- Rh$_6$ScSiAs$_3$ (P$\bar{6}$m2): DFT-r2SCAN unit-cell volume (11 atoms) 163.7 Å³
- barium dititanate (Cmmm): DFT-r2SCAN unit-cell volume 191.8 Å³, number of atoms in the cell 16, volume per atom 11.99 Å³
- AlIn$_4$P$_3$N$_2$ (Cm): PET-MAD-S 1.6 (machine-learned potential) unit-cell volume 400.3 Å³, number of atoms in the cell 20, volume per atom 20.02 Å³
- Al$_3$InP$_3$As (Pmm2): rev-vdW-DF2 unit-cell volume (8 atoms) 181.8 Å³, volume per atom 22.73 Å³
- KRbP$_6$ (I422): DFT-HSE06 unit-cell volume (16 atoms) 539.3 Å³, volume per atom 33.71 Å³
- Ga$_2$Se$_2$Te (R3m): DFT (LDA) unit-cell volume (hexagonal axes, 15 atoms) 339.7 Å³
- Ta3NbHf2C6 (P3m1): OFR2 unit-cell volume (12 atoms) 137.7 Å³
- Ag$_2$CaSi$_2$ (I4/mmm): DFT-PBEsol unit-cell volume (10 atoms) 185.3 Å³
- HfMoGa (P4/nmm): DFT-r2SCAN unit-cell volume 104.3 Å³, number of atoms in the cell 6
- Na$_2$TeF$_6$ (P$\bar{3}$1m): DFT-r2SCAN unit-cell volume (Z = 1) 129.2 Å³, volume per atom 14.36 Å³
- Ti$_2$Sc$_4$GeSi$_3$ (Amm2): DFT-PBE unit-cell volume 366.4 Å³, number of formula units Z 2
- Al$_2$GaAsSb$_2$ (P3m1): PET-OMAD-S (machine-learned potential) unit-cell volume (6 atoms) 160.8 Å³
- Hg4Ir4O13 (F-43m): DFT-r2SCAN unit-cell volume (Z = 4) 1052 Å³, volume per atom 12.52 Å³
- Fe$_7$CoB$_4$ (Amm2): DFT-PBEsol unit-cell volume (Z = 2) 205.9 Å³, volume per atom 8.578 Å³
- Fe$_6$ZrGe$_6$ (P6/mmm): DFT-r2SCAN unit-cell volume 180.7 Å³, number of formula units Z 1
- ZrHf$_2$S$_6$ (C2/m): vdW-DF-C09 unit-cell volume 385.6 Å³, number of formula units Z 2, volume per atom 21.42 Å³
- ZnAg$_4$La (Cmmm): DFT-HSE06 unit-cell volume 253.0 Å³, number of formula units Z 2
- SnCuNi$_2$ (P4/mmm): DFT (LDA) unit-cell volume 49.46 Å³, number of formula units Z 1
- Sr2ZnPAs (P21/m): r²SCAN+D3(BJ) unit-cell volume (10 atoms) 272.4 Å³
- Ga$_2$InAs$_3$ (C2): DFT-HSE06 unit-cell volume (24 atoms) 592.0 Å³, volume per atom 24.67 Å³
- VTiHf$_2$O$_8$ (Immm): DFT-PBEsol unit-cell volume 268.6 Å³, number of atoms in the cell 24
- Nb2TeSe8 (I422): r²SCAN+rVV10 unit-cell volume (44 atoms) 1156 Å³
- C13H13Cl3N2OPt (P-1): r²SCAN+rVV10 unit-cell volume (Z = 2) 725.3 Å³
- CsCl-type PdSc: PBE0 unit-cell volume 35.94 Å³, number of formula units Z 1